DFT results

r2SCAN meta-GGA predicts that Ta3MoNi2B4 (space group Cm) has a shear modulus of 204 GPa and a Young's modulus of 497 GPa.
r2SCAN meta-GGA predicts that Pd2 Ta1 (space group No. 71) has a bulk modulus of 225 GPa.
PET-OMAD-S (machine-learned potential) predicts that Mg1 Pb2 S4 Zn1 (space group No. 82) (at a pressure of 1 GPa) has a volume of 22.9 Å³ per atom.
DFT (PBEsol) predicts that the neutral Nb vacancy (VNb) in Nb1 Pd6 Sc1 (space group No. 123) (supercell of 32 atoms) has a density of states within about 0.4 eV of the Fermi level of 0.542 states/eV per atom.